GGA-PBEsol gives YFe<sub>2</sub>Al<sub>2</sub>C (P4/mmm) a conventional cell volume of 80.15 Å³, a number of formula units Z of 1 and a volume per atom of 13.36 Å³.

GGA-PBEsol gives dialuminum trisulfide (Cc) a conventional cell volume of 424.8 Å³ and a number of atoms in the cell of 20.

r²SCAN gives B1 zirconium(III) nitride a conventional cell volume (8 atoms) of 96.57 Å³.

GGA-PBEsol gives Sr<sub>3</sub>O<sub>2</sub>Se (P-3m1) a conventional cell volume of 123.8 Å³ and a number of atoms in the cell of 6.

PET-OMAD-S (machine-learned potential) predicts that niobium trialuminide (R-3m) has a conventional cell volume (hexagonal axes, Z = 3) of 186.5 Å³.

r²SCAN gives Sr<sub>3</sub>Cu<sub>2</sub>O<sub>4</sub> (C2/m) a conventional cell volume of 303.1 Å³ and a number of atoms in the cell of 18.

GGA-PBEsol predicts that CdSnGePAs (P1) has a conventional cell volume (5 atoms) of 117.7 Å³ and a volume per atom of 23.55 Å³.

rMS-RPBEl predicts that YTi<sub>2</sub>Ir<sub>2</sub> (Fmmm) has a conventional cell volume of 384.3 Å³ and a number of formula units Z of 4.

r2SCAN+U predicts that Ni<sub>9</sub>O<sub>14</sub> (C2/m) has a conventional cell volume (46 atoms) of 467.8 Å³.

r2SCAN+D3(BJ) gives In<sub>2</sub>B<sub>2</sub>N<sub>3</sub>P (P3m1) a conventional cell volume of 105.3 Å³ and a number of atoms in the cell of 8.

vdW-DF-cx predicts that C15 YIr2 (Fd-3m) has a conventional cell volume (24 atoms) of 422.6 Å³.

MACE-MPA-0 (machine-learned potential) gives Mn<sub>7</sub>CrCo (Fmm2) a conventional cell volume of 402.5 Å³, a number of formula units Z of 4 and a volume per atom of 11.18 Å³.

GGA-PBEsol gives K<sub>3</sub>In<sub>2</sub>Br<sub>5</sub> (I4/mmm) a conventional cell volume of 692.9 Å³, a number of formula units Z of 2 and a volume per atom of 34.64 Å³.

r2SCAN+SOC predicts that TiPt<sub>8</sub> (I4/mmm) has a conventional cell volume (Z = 2) of 272.5 Å³.

r2SCAN+rVV10 gives CsAgPdF<sub>4</sub> (I-4m2) a conventional cell volume of 298.5 Å³, a number of formula units Z of 2 and a volume per atom of 21.32 Å³.

r2SCAN+U predicts that Ni<sub>2</sub>InAlO<sub>5</sub> (Pmma) has a conventional cell volume (72 atoms) of 766.1 Å³.

r²SCAN gives Mn2Ni3Pt3 (R-3m) a conventional cell volume (hexagonal axes, Z = 3) of 319.4 Å³ and a volume per atom of 13.31 Å³.

r2SCAN+rVV10 gives Na<sub>3</sub>AgCl<sub>6</sub> (P2<sub>1</sub>/c) a conventional cell volume (20 atoms) of 466.8 Å³.

OFR2 predicts that zinc fluorozirconate (P-31c) has a conventional cell volume (16 atoms) of 215.5 Å³.

r²SCAN gives chromium gallium carbide (P6<sub>3</sub>/mmc) a conventional cell volume of 94.88 Å³ and a number of formula units Z of 2.

rev-vdW-DF2 gives SnTe2 (P21/c) a conventional cell volume of 424.5 Å³ and a number of atoms in the cell of 12.

r2SCAN+rVV10 predicts that KCu<sub>2</sub>F<sub>4</sub> (P-1) has a conventional cell volume of 105.1 Å³, a number of atoms in the cell of 7 and a volume per atom of 15.01 Å³.

r²SCAN gives Hf2Cr3Mn (R-3m) a conventional cell volume (hexagonal axes, 18 atoms) of 259.1 Å³ and a volume per atom of 14.40 Å³.

SG4 predicts that CuNi2AuN (P4/mmm) has a conventional cell volume (Z = 1) of 55.11 Å³.